DFT results

PET-MAD, anharmonic (SCPH), on a structure that the potential relaxed and DFT didn't run on Ta2O2(Se2O5)(SeO3)2 (space group Pc), temperature: 300 finished: degree of anharmonicity σ at 300 K from SCPH with a machine-learning interatomic potential, neglecting zero-point vibrations = 0.28